r2SCAN predicts that Sc5TiPd6 in Immm has an imaginary part of the dielectric constant due to interband transitions at 3 eV of 6.0 and an imaginary part of the dielectric constant due to interband transitions at 5 eV of 13. r2SCAN+rVV10 gives hexagonal AgRbSe in P63/mmc, hexagonal an elastic constant C11 of 82.0 GPa, an elastic constant C12 of 37.1 GPa, an elastic constant C13 of 16.0 GPa, an elastic constant C33 of 35.5 GPa and an elastic constant C44 of 16.6 GPa. r2SCAN gives rhombohedral Al6Ga12Zn in R-3, rhombohedral an intensity reflection coefficient at 450 nm of 89 %, an intensity reflection coefficient at 550 nm of 89 %, an intensity reflection coefficient at 633 nm of 90 % and an intensity reflection coefficient at 650 nm of 90 %. r2SCAN predicts that orthorhombic Pt2Mg5Ba in Immm, orthorhombic has a bulk modulus of 47 GPa.